DFT results

ScInTe3(11-20) surface in R3m
functional: the study of adsorption in HSE06 (starting from r2SCAN+rVV10's structures)
oxygen adsorption energy calculated with the HSE06 hybrid functional: 0.20 eV
sulfur adsorption energy calculated with the HSE06 hybrid functional: -0.51 eV
ΔΔE_ads(O − S) from HSE06 hybrid DFT: 0.707 eV

MgZnSi2As4(100) surface in I-4
functional: the study of adsorption in HSE06 (starting from r2SCAN's structures)
oxygen adsorption energy calculated with the HSE06 hybrid functional: -1.96 eV
sulfur adsorption energy calculated with the HSE06 hybrid functional: -1.96 eV
ΔΔE_ads(O − S) from HSE06 hybrid DFT: 0.00 eV